Calculated properties

Crystal & Symmetry & Functional & Remark & Total spin moment [μB per formula unit] \\
\hline
W5Ba10Na6O28 & I-4, No. 82 & HSE & - & 0.00 \\
sodium tetrafluoroberyllate & I-42m, No. 121 & r2SCAN+rVV10 & - & 0.00 \\
GeSbAs2Te & P1, No. 1 & vdW-DF3-opt2 & - & 0.00 \\
PdPtFe6 & Fm-3m, No. 225 & GGA-PBEsol & another spin order may be lower & 16.59 \\
Zn2Ba2Sb2O & P6_3/mmc, No. 194 & r2SCAN+rVV10 & - & 0.00 \\
MnLaSiN3 & C2/m, No. 12 & r²SCAN & - & 0.00 \\
InMg2AgTe4 & I-4, No. 82 & r2SCAN+rVV10 & - & 0.00 \\
tetragonal BiOI & P4/nmm & HSE06+D3 & - & 0.00 \\
Al5As3Se3 & Pmm2, No. 25 & HSE & - & 0.00 \\
FeIr2Rh & I-4m2 & GGA-PBEsol & other calculations of this phase find no net moment & 2.70 \\
C12H6MnN2O4 & C2/c & r2SCAN+rVV10 & - & 0.00 \\
SnCoDy & Pnma, No. 62 & r²SCAN & 4f moments left out & 0.00 \\
AuLa2 & Pnma, No. 62 & r2SCAN+D4 & - & 0.00 \\
Ca6MnN5 & P63/mcm & r²SCAN & - & 0.00 \\
Zn4SiN4 & Cmc21 & r²SCAN & - & 0.00 \\
ZnSiO2 & Ima2, No. 46 & r²SCAN & - & 0.00 \\
Bi2AgS3Br & P2_1/m, No. 11 & r2SCAN+rVV10 & - & 0.00 \\
K4ScPu3O12 & I4/m & r2SCAN+U & - & 1.0 \\
Tl2FeSe2 & Ibam & HISS & not the ground state & 4.0 \\
Co2Ni3Al3 & Amm2 & GGA-PBEsol & another spin order may be lower & 1.04 \\
U7B2C7 & Cmmm, No. 65 & r²SCAN & the magnetic order is undecided & 0.00 \\
ScLiSi & F-43m, No. 216 & GGA-PBE & - & 0.00 \\
PbFe2SrBa2O9 & P-3m1, No. 164 & BLYP & another spin order may be lower & 7.83 \\
WMoBaO6 & P312, No. 149 & GGA-PBEsol & another spin order may be lower & 2.00 \\